Calculated properties

formula; space group; case; theory; remark; highest zone-center phonon frequency [cm-1]
Na2BeB2O5; C2/c, monoclinic; -; r²SCAN; without LO-TO splitting; 1383
YCd2SbO6; R3; -; MACE-MPA-0 (machine-learned potential); without LO-TO splitting; 669
SrAu2PdGe; Imm2, orthorhombic; -; GGA-PBEsol; without LO-TO splitting; 223
Ba2AuCu; Fm-3m; on the lattice of Ca2AuCu; SevenNet-l3i5 (machine-learned potential); without LO-TO splitting; 113
Cd2GaBiO6; R3, rhombohedral; -; HSE; without LO-TO splitting; 666
Ca3MoO6; P2_1/c, monoclinic; -; r²SCAN; without LO-TO splitting; 780
Mg2ScPd3; P4/mmm; -; GGA-PBEsol; without LO-TO splitting; 301
Ca6VN5; P63/mcm; -; r²SCAN; without LO-TO splitting; 785
rocksalt TaC; -; -1.5% equibiaxial strain in (110), other strain components zero; r²SCAN; without LO-TO splitting; 591
Na3PSe4; Pmn2_1, orthorhombic; -; PET-MAD-S 1.6 (machine-learned potential); without LO-TO splitting; 433
Rb2CaMgBi2; P-4m2, tetragonal; -; SOGGA; without LO-TO splitting; 206
Ca2YSbO6; R-3, rhombohedral; -; r²SCAN; without LO-TO splitting; 737
stibnite Sb2S3; -; -; LAK; without LO-TO splitting; 351
Zr2Al; I4/mcm, tetragonal; uniaxial [100] strain of +4.5%; HSE; without LO-TO splitting; 384
Cs3RbRu2O8; P-3m1, trigonal; -; r²SCAN; "has imaginary modes; without LO-TO splitting"; 861
Cu2HgSiS3Se; Cm, monoclinic; -; r²SCAN; without LO-TO splitting; 493
LiOsO3; R-3c, rhombohedral; -; r²SCAN; "has imaginary modes; without LO-TO splitting"; 781
AcHgO6I; P312, trigonal; +1% (10-10) biaxial strain; r²SCAN; without LO-TO splitting; 703
HfCo2Ag; P4/mmm; on the lattice of HfCo2Cu; r²SCAN; without LO-TO splitting; 289
Ca4Ir6O19; I23, cubic; -; r²SCAN; "has imaginary modes; without LO-TO splitting"; 692
TaTiMo2; C2/m, monoclinic; -; SevenNet-0 (machine-learned potential); without LO-TO splitting; 202
Ba2NdSbO6; Fm-3m, cubic; -; r²SCAN; "has imaginary modes; without LO-TO splitting"; 764
BaV2PdO8; P-3, trigonal; +2% equibiaxial strain in (11-20), other strain components zero; r²SCAN; without LO-TO splitting; 938
LaZn2GaAl; Imm2, orthorhombic; -; PET-OMat-S (machine-learned potential); without LO-TO splitting; 255